Calculated properties

When GaNb4S8 (space group F-43m) is calculated with GGA-PBE, the unit cell volume is 1020 Å³, the number of formula units Z is 4 and the volume per atom is 19.62 Å³.